Ti₂TaN₃ (space group I4/mmm, tetragonal)
functional: PBEsol
lowest optical phonon frequency at Γ (imaginary shown as negative): 140.8 1/cm
directionally averaged linear coefficient of thermal expansion (CTE) at 300 K: 6.936 ppm/K
mode-averaged Grüneisen parameter at T = 300 K: 2.018
heat capacity C_p at 300 K: 116.94 J/(mol K)
S_298.15: 116.52 J/(mol K)

NbAgNi4 (space group F-43m)
functional: PBEsol+DMFT
electronic specific heat coefficient: 11.112 mJ/(mol K²)

Y₄S₃ (space group R3̄m, rhombohedral)
functional: r²SCAN+rVV10
energy above the hull (EAH): 19 meV atom⁻¹
energy of cohesion: 5.77 eV per atom
electronic density of states at the Fermi level N(E_F): 0.36 per eV per atom
Sommerfeld parameter γ from the bare DOS at E_F: 6.02 mJ/(mol K²)
crystal density: 4.65 g/cm3

CaFe₂C₂ (space group Fddd, orthorhombic)
functional: r²SCAN
energy above the hull (EAH): 123 meV atom⁻¹
energy of cohesion: 5.35 eV per atom
electronic density of states at the Fermi level N(E_F): 0.24 per eV per atom
Sommerfeld parameter γ from the bare DOS at E_F: 2.80 mJ/(mol K²)
crystal density: 5.32 g/cm3

CoPd₅ (space group P6̄2m, hexagonal)
functional: r²SCAN
energy above the hull (EAH): 44 meV atom⁻¹
energy of cohesion: 4.18 eV per atom
electronic density of states at the Fermi level N(E_F): 1.04 per eV per atom
Sommerfeld parameter γ from the bare DOS at E_F: 14.76 mJ/(mol K²)
crystal density: 11.29 g/cm3

Sr₂Sc₃Bi₄ (space group P2₁/c, monoclinic)
functional: r²SCAN+rVV10
energy above the hull (EAH): 0.0 meV atom⁻¹
energy of cohesion: 3.91 eV per atom
electronic density of states at the Fermi level N(E_F): 0.45 per eV per atom
Sommerfeld parameter γ from the bare DOS at E_F: 9.54 mJ/(mol K²)
crystal density: 7.31 g/cm3
heat of formation with spin-orbit effects included: -0.917 eV per atom

CuAuIn2Te4 (space group I-4)
functional: r²SCAN+rVV10
phonon contribution to the entropy (T = 50 K): 80.8 J/(mol K)
phonon contribution to the entropy (T = 100 K): 172.0 J/(mol K)
phonon contribution to the entropy (T = 200 K): 294.4 J/(mol K)
phonon contribution to the entropy (T = 298 K): 370.4 J/(mol K)
phonon contribution to the entropy (T = 600 K): 508.0 J/(mol K)
phonon contribution to the entropy (T = 1000 K): 609.6 J/(mol K)

CaSc₂TiP₄ (space group P2/m, monoclinic)
functional: PBEsol+DMFT
electronic specific heat coefficient: 3.208 mJ/(mol K²)

SrAl₂(P₂O₇)₂ (space group P1̄, triclinic)
functional: r²SCAN
phonon contribution to the entropy (T = 50 K): 17 J/(mol K)
phonon contribution to the entropy (T = 100 K): 65 J/(mol K)
phonon contribution to the entropy (T = 200 K): 183 J/(mol K)
phonon contribution to the entropy (T = 298 K): 294 J/(mol K)
phonon contribution to the entropy (T = 600 K): 565 J/(mol K)
phonon contribution to the entropy (T = 1000 K): 804 J/(mol K)

BaCu4Ga2 (space group I4/mcm)
functional: r²SCAN
energy above the hull (EAH): 73 meV atom⁻¹
energy of cohesion: 3.50 eV per atom
electronic density of states at the Fermi level N(E_F): 0.49 per eV per atom
Sommerfeld parameter γ from the bare DOS at E_F: 8.05 mJ/(mol K²)
crystal density: 7.38 g/cm3

NbSe (space group P6̄m2, hexagonal)
functional: PBEsol+DMFT
electronic specific heat coefficient: 4.250 mJ/(mol K²)

KGaGeTe₃ (space group Cmcm, orthorhombic)
functional: r²SCAN+rVV10
energy above the hull (EAH): 39 meV atom⁻¹
energy of cohesion: 3.13 eV per atom
electronic density of states at the Fermi level N(E_F): 0.019 per eV per atom
Sommerfeld parameter γ from the bare DOS at E_F: 0.24 mJ/(mol K²)
crystal density: 5.02 g/cm3
heat of formation with spin-orbit effects included: -0.536 eV per atom

CoAl₆Ge₂ (space group P6̄, hexagonal)
functional: PBEsol+DMFT
electronic specific heat coefficient: 6.156 mJ/(mol K²)

Ta₃GaSi (space group Cmmm, orthorhombic)
functional: r²SCAN
energy above the hull (EAH): 22 meV atom⁻¹
energy of cohesion: 6.80 eV per atom
electronic density of states at the Fermi level N(E_F): 0.29 per eV per atom
Sommerfeld parameter γ from the bare DOS at E_F: 3.40 mJ/(mol K²)
crystal density: 13.3 g/cm3
heat of formation with spin-orbit effects included: -0.533 eV per atom

LuNiO₃ (space group Imma, orthorhombic)
functional: r²SCAN
energy above the hull (EAH): 73 meV atom⁻¹
energy of cohesion: 5.93 eV per atom
electronic density of states at the Fermi level N(E_F): 0.10 per eV per atom
Sommerfeld parameter γ from the bare DOS at E_F: 1.15 mJ/(mol K²)
crystal density: 9.11 g/cm3

Ni₃In₂Se₂ shandite, under biaxial strain of -0.75% in the (112̄0) plane
functional: PBEsol+DMFT
electronic specific heat coefficient: 10.381 mJ/(mol K²)

NbPt₃ (space group Pm3̄m, cubic)
functional: PET-OMAD-S (machine-learned potential)
lowest optical phonon frequency at Γ (imaginary shown as negative): 101.2 1/cm
directionally averaged linear coefficient of thermal expansion (CTE) at 300 K: 7.434 ppm/K
mode-averaged Grüneisen parameter at T = 300 K: 2.112
heat capacity C_p at 300 K: 98.20 J/(mol K)
S_298.15: 160.72 J/(mol K)

HoPd₂Ge₂ (space group I4/mmm, tetragonal)
functional: r²SCAN
energy above the hull (EAH): 0.0 meV atom⁻¹
electronic density of states at the Fermi level N(E_F): 0.46 per eV per atom
Sommerfeld parameter γ from the bare DOS at E_F: 5.40 mJ/(mol K²)
crystal density: 9.65 g/cm3

Fe5Al4Si (space group P4/mmm)
functional: PBEsol+DMFT
electronic specific heat coefficient: 46.20 mJ/(mol K²)

titanium-cobalt amorphous alloy (56 at.% Ti and 44 at.% Co)
functional: r²SCAN
remark: a learned potential made the glass
phonon entropy at 300 K: 3.73 k_B per atom
zero-point energy: 34.5 meV atom⁻¹

Rh₂AuBi₂ (space group P4/mbm, tetragonal)
functional: r²SCAN
energy above the hull (EAH): 157 meV atom⁻¹
energy of cohesion: 3.77 eV per atom
electronic density of states at the Fermi level N(E_F): 0.59 per eV per atom
Sommerfeld parameter γ from the bare DOS at E_F: 6.90 mJ/(mol K²)
crystal density: 13.76 g/cm3
heat of formation with spin-orbit effects included: 0.082 eV per atom

SrCoO₃ (space group Pna2₁, orthorhombic)
functional: r²SCAN+U
phonon contribution to the entropy (T = 50 K): 8.0 J/(mol K)
phonon contribution to the entropy (T = 100 K): 27.0 J/(mol K)
phonon contribution to the entropy (T = 200 K): 66.5 J/(mol K)
phonon contribution to the entropy (T = 298 K): 101.0 J/(mol K)
phonon contribution to the entropy (T = 600 K): 176.0 J/(mol K)
phonon contribution to the entropy (T = 1000 K): 236.5 J/(mol K)

Ti2Ag (space group I4/mmm)
functional: r²SCAN
heat capacity at constant volume (50 K): 19.5 J/(mol K)
heat capacity at constant volume (100 K): 44.7 J/(mol K)
heat capacity at constant volume (200 K): 64.2 J/(mol K)
heat capacity at constant volume (298 K): 69.6 J/(mol K)
heat capacity at constant volume (600 K): 73.5 J/(mol K)
heat capacity at constant volume (1000 K): 74.4 J/(mol K)

WNi₃ (space group P6₃/mmc, hexagonal)
functional: PBEsol+DMFT
electronic specific heat coefficient: 10.116 mJ/(mol K²)